Calculated properties

When O on As's site next to a vacancy of Ga in zinc-blende GaAs (space group F-43m) is calculated with HSE06 (remark: the host may rearrange around O_As(-1); v_Ga can rearrange into a lower defect), the complex binding energy (n-type limit, E_F = E_c, positive = bound) is 1.26 eV.

We ran PBE0 on a Si–Ti defect pair (SiGa–TiGa) in beta-Ga₂O₃ and found that its complex binding energy ((Si_Ga–Ti_Ga) (q = +2) formed from Si_Ga (q = +1) + Ti_Ga (q = +1), positive = bound) is -0.27 eV and its complex binding energy ((Si_Ga–Ti_Ga) (q = +1) formed from Si_Ga (q = +1) + Ti_Ga (q = 0), positive = bound) is 0.02 eV.

When Li on Zn's site next to a vacancy of In in InGaZnO4 (space group P2/m) (an ordered alloy) is calculated with PBE0 (remark: Li_Zn–v_In(0) can rearrange into a lower defect; the host may rearrange around Li_Zn–v_In(0); Li_Zn–v_In can rearrange into a lower defect; the host may rearrange around v_In(0)), the complex binding energy ((Li_Zn–V_In) (q = 0) formed from Li_Zn (q = 0) + V_In (q = 0), positive = bound) is 0.92 eV.

When a Sr–Ti defect pair (SrZr–TiZr) in monoclinic ZrO₂ (space group P2₁/c) is calculated with PBE0, the complex binding energy ((Sr_Zr–Ti_Zr) (q = -2) formed from Sr_Zr (q = -2) + Ti_Zr (q = 0), positive = bound) is 0.51 eV and the complex binding energy ((Sr_Zr–Ti_Zr) (q = -3) formed from Sr_Zr (q = -2) + Ti_Zr (q = -1), positive = bound) is -0.13 eV.

We ran r2SCAN on an In–Si defect pair (InGa–SiGa) in wurtzite GaN and found that its complex binding energy ((In_Ga–Si_Ga) (q = +1) formed from In_Ga (q = 0) + Si_Ga (q = +1), positive = bound) is 0.10 eV.

When a F–Si defect pair (FO–SiHf) in HfSiO₄ (space group I4₁/amd) is calculated with HSE06, the complex binding energy ((F_O–Si_Hf) (q = +2) formed from F_O (q = +1) + Si_Hf (q = +1), positive = bound) is 0.78 eV, the complex binding energy ((F_O–Si_Hf) (q = +1) formed from F_O (q = +1) + Si_Hf (q = 0), positive = bound) is 0.99 eV, the complex binding energy ((F_O–Si_Hf) (q = 0) formed from F_O (q = +1) + Si_Hf (q = -1), positive = bound) is 1.57 eV and the complex binding energy ((F_O–Si_Hf) (q = -1) formed from F_O (q = +1) + Si_Hf (q = -2), positive = bound) is 1.88 eV.

We ran r2SCAN on a C–vacancy defect pair (CN–VB) in hexagonal BN (remark: C_N–v_B(+1) can rearrange into a lower defect; C_N–v_B can rearrange into a lower defect; v_B can rearrange into a lower defect) and found that its complex binding energy ((C_N–V_B) (q = +1) formed from C_N (q = +1) + V_B (q = 0), positive = bound) is 4.68 eV.

We ran HSE06 on a P–P defect pair (PTe–PTe) in zinc-blende ZnTe and found that its complex binding energy ((P_Te–P_Te) (q = +1) formed from P_Te (q = -1) + P_Te (q = -1) + 3 h⁺, positive = bound) is 0.29 eV, its complex binding energy ((P_Te–P_Te) (q = 0) formed from P_Te (q = -1) + P_Te (q = -1) + 2 h⁺, positive = bound) is 0.11 eV and its complex binding energy ((P_Te–P_Te) (q = -2) formed from P_Te (q = -1) + P_Te (q = -1), positive = bound) is -0.36 eV.

When a Si–F defect pair (Si_Hf–Fᵢ) in baddeleyite-type HfO₂ is calculated with PBE0 (remark: the host may rearrange around Si_Hf–F_i(0); Si_Hf–F_i can rearrange into a lower defect; the host may rearrange around F_i(0); F_i can rearrange into a lower defect), the complex binding energy ((Si_Hf–Fᵢ) (q = 0) formed from Si_Hf (q = 0) + Fᵢ (q = 0), positive = bound) is 0.90 eV.

When Ga on Ge's site next to Ga on Ge's site in rutile GeO2 (space group P42/mnm) is calculated with PBE0, the complex binding energy ((Ga_Ge–Ga_Ge) (q = 0) formed from Ga_Ge (q = 0) + Ga_Ge (q = 0), positive = bound) is 0.24 eV, the complex binding energy ((Ga_Ge–Ga_Ge) (q = -1) formed from Ga_Ge (q = -1) + Ga_Ge (q = 0), positive = bound) is 0.18 eV and the complex binding energy ((Ga_Ge–Ga_Ge) (q = -2) formed from Ga_Ge (q = -1) + Ga_Ge (q = -1), positive = bound) is -0.37 eV.

When B on Ge's site next to B on Si's site in zinc-blende SiGe (space group F-43m) (an ordered alloy) is calculated with r2SCAN (remark: B_Si(-1) can rearrange into a lower defect), the complex binding energy ((B_Ge–B_Si) (q = -2) formed from B_Ge (q = -1) + B_Si (q = -1), positive = bound) is -0.88 eV.

We ran HSE06 on a Hf–vacancy defect pair (HfLa–VLa) in A-La₂O₃ (remark: the host may rearrange around v_La(0)) and found that its complex binding energy ((Hf_La–V_La) (q = +1) formed from Hf_La (q = +1) + V_La (q = 0), positive = bound) is 0.53 eV.

When a Ga–H defect pair (Ga_Mg–Hᵢ) in MgO (space group Fm-3m) is calculated with HSE06, the complex binding energy ((Ga_Mg–Hᵢ) (q = +2) formed from Ga_Mg (q = +1) + Hᵢ (q = +1), positive = bound) is -0.34 eV, the complex binding energy ((Ga_Mg–Hᵢ) (q = 0) formed from Ga_Mg (q = +1) + Hᵢ (q = -1), positive = bound) is 1.12 eV and the complex binding energy ((Ga_Mg–Hᵢ) (q = -2) formed from Ga_Mg (q = -1) + Hᵢ (q = -1), positive = bound) is 0.03 eV.

When La on Hf's site next to Y on Hf's site in HfZrO4 (space group Pc) (an ordered alloy) is calculated with PBE0 (remark: the host may rearrange around La_Hf–Y_Hf(+2); the host may rearrange around La_Hf(+1); the host may rearrange around Y_Hf(+1)), the complex binding energy ((La_Hf–Y_Hf) (q = +2) formed from La_Hf (q = +1) + Y_Hf (q = +1), positive = bound) is 0.84 eV.

When an Ag–N defect pair (AgZn–NO) in zincite (ZnO) is calculated with PBE0 (remark: the host may rearrange around N_O(+3)), the complex binding energy ((Ag_Zn–N_O) (q = +3) formed from Ag_Zn (q = 0) + N_O (q = +3), positive = bound) is 1.56 eV.

When a C–P defect pair (CSi–PSi) in alpha-quartz SiO₂ (space group P3₂21) is calculated with r2SCAN, the complex binding energy ((C_Si–P_Si) (q = +1) formed from C_Si (q = 0) + P_Si (q = +1), positive = bound) is 0.51 eV.

We ran r2SCAN on a F–vacancy defect pair (FO–VBe) in bromellite (BeO) and found that its complex binding energy ((F_O–V_Be) (q = +2) formed from F_O (q = +1) + V_Be (q = +1), positive = bound) is 0.07 eV, its complex binding energy ((F_O–V_Be) (q = +1) formed from F_O (q = +1) + V_Be (q = 0), positive = bound) is 1.23 eV, its complex binding energy ((F_O–V_Be) (q = 0) formed from F_O (q = +1) + V_Be (q = -1), positive = bound) is 1.83 eV, its complex binding energy ((F_O–V_Be) (q = -1) formed from F_O (q = +1) + V_Be (q = -2), positive = bound) is 2.45 eV and its complex binding energy ((F_O–V_Be) (q = -3) formed from F_O (q = -1) + V_Be (q = -2), positive = bound) is -0.15 eV.

When a Ge–Zn defect pair (GeAl–ZnAl) in α-Al₂O₃ (space group R-3c) is calculated with r2SCAN, the complex binding energy ((Ge_Al–Zn_Al) (q = +2) formed from Ge_Al (q = +1) + Zn_Al (q = +1), positive = bound) is -0.35 eV, the complex binding energy ((Ge_Al–Zn_Al) (q = +1) formed from Ge_Al (q = +1) + Zn_Al (q = 0), positive = bound) is 0.11 eV, the complex binding energy ((Ge_Al–Zn_Al) (q = 0) formed from Ge_Al (q = +1) + Zn_Al (q = -1), positive = bound) is 0.69 eV and the complex binding energy ((Ge_Al–Zn_Al) (q = -2) formed from Ge_Al (q = -1) + Zn_Al (q = -1), positive = bound) is -0.37 eV.

When P on C's site next to a vacancy of C in 4H-SiC (space group P63mc) is calculated with HSE06, the complex binding energy ((P_C–V_C) (q = +3) formed from P_C (q = +1) + V_C (q = +2), positive = bound) is -0.49 eV, the complex binding energy ((P_C–V_C) (q = +2) formed from P_C (q = +1) + V_C (q = +1), positive = bound) is 0.27 eV, the complex binding energy ((P_C–V_C) (q = +1) formed from P_C (q = +1) + V_C (q = 0), positive = bound) is 1.04 eV and the complex binding energy ((P_C–V_C) (q = -1) formed from P_C (q = +1) + V_C (q = -2), positive = bound) is 2.01 eV.

We ran HSE06 on a F–N defect pair (FO–NO) in rutile SnO₂ and found that its complex binding energy ((F_O–N_O) (q = +1) formed from F_O (q = +1) + N_O (q = 0), positive = bound) is 0.14 eV and its complex binding energy ((F_O–N_O) (q = 0) formed from F_O (q = +1) + N_O (q = -1), positive = bound) is 0.73 eV.

When a vacancy of S next to a vacancy of S in 2H-WS2 (space group P63/mmc) is calculated with HSE06 (remark: v_S–v_S(-2) has its parts in two layers), the complex binding energy ((V_S–V_S) (q = -2) formed from V_S (q = -1) + V_S (q = -1), positive = bound) is -0.06 eV.

We ran HSE06 on As on Si's site next to Pt on Si's site in diamond cubic Si (space group Fd-3m) and found that its complex binding energy ((As_Si–Pt_Si) (q = +1) formed from As_Si (q = +1) + Pt_Si (q = 0), positive = bound) is 0.52 eV, its complex binding energy ((As_Si–Pt_Si) (q = 0) formed from As_Si (q = +1) + Pt_Si (q = -1), positive = bound) is 0.76 eV and its complex binding energy ((As_Si–Pt_Si) (q = -1) formed from As_Si (q = +1) + Pt_Si (q = -1) + e⁻, positive = bound) is 0.90 eV.

When a vacancy–vacancy defect pair (VO–VTi) in anatase TiO₂ is calculated with HSE06, the complex binding energy (n-type limit, E_F = E_c, positive = bound) is 1.47 eV.

We ran HSE06 on S on As's site next to a vacancy of Ga in CuAu-I ordered InGaAs2 (space group P-4m2) (an ordered alloy) (remark: S_As–v_Ga(0) may not be converged; v_Ga can rearrange into a lower defect) and found that its complex binding energy (p-type limit, E_F = E_v, positive = bound) is 0.87 eV and its complex binding energy (neutral pair from neutral constituents, positive = bound) is 1.50 eV.

When C on N's site next to Hf on Si's site in β-Si3N4 (space group P63/m) is calculated with HSE06, the complex binding energy ((C_N–Hf_Si) (q = +1) formed from C_N (q = +1) + Hf_Si (q = 0), positive = bound) is -0.42 eV, the complex binding energy ((C_N–Hf_Si) (q = 0) formed from C_N (q = 0) + Hf_Si (q = 0), positive = bound) is -0.56 eV and the complex binding energy ((C_N–Hf_Si) (q = -1) formed from C_N (q = -1) + Hf_Si (q = 0), positive = bound) is -0.30 eV.

When a Li–H defect pair (Li_Al–Hᵢ) in 2H-AlN is calculated with HSE06, the complex binding energy ((Li_Al–Hᵢ) (q = +1) formed from Li_Al (q = 0) + Hᵢ (q = +1), positive = bound) is 1.43 eV, the complex binding energy ((Li_Al–Hᵢ) (q = 0) formed from Li_Al (q = -1) + Hᵢ (q = +1), positive = bound) is 2.01 eV, the complex binding energy ((Li_Al–Hᵢ) (q = -1) formed from Li_Al (q = -2) + Hᵢ (q = +1), positive = bound) is 2.74 eV and the complex binding energy ((Li_Al–Hᵢ) (q = -3) formed from Li_Al (q = -2) + Hᵢ (q = -1), positive = bound) is -0.86 eV.

We ran HSE06 on Mo on W's site next to a vacancy of Se in 2H-WSe2 (space group P63/mmc) and found that its complex binding energy ((Mo_W–V_Se) (q = 0) formed from Mo_W (q = 0) + V_Se (q = 0), positive = bound) is -0.03 eV and its complex binding energy ((Mo_W–V_Se) (q = -1) formed from Mo_W (q = 0) + V_Se (q = -1), positive = bound) is 0.20 eV.

When a C–O defect pair (C_Ge–Oᵢ) in diamond-cubic Ge (space group Fd-3m) is calculated with HSE06, the complex binding energy ((C_Ge–Oᵢ) (q = 0) formed from C_Ge (q = 0) + Oᵢ (q = 0), positive = bound) is 0.51 eV.

We ran HSE06 on a Zn–Zr defect pair (ZnIn–ZrIn) in bixbyite In₂O₃ and found that its complex binding energy (E_F = E_v + E_g/2, positive = bound) is 0.48 eV, its complex binding energy (n-type limit, E_F = E_c, positive = bound) is 0.48 eV and its complex binding energy (neutral pair from neutral constituents, positive = bound) is 2.27 eV.

When a Na–vacancy defect pair (NaCa–VCa) in CaF₂ (space group Fm-3m) is calculated with HSE06 (remark: the host may rearrange around Na_Ca–v_Ca(0); the host may rearrange around v_Ca(+1); a lower state of v_Ca(+1) may be missing), the complex binding energy (Fermi level at the host's own trapped hole's level, positive = bound) is -0.02 eV.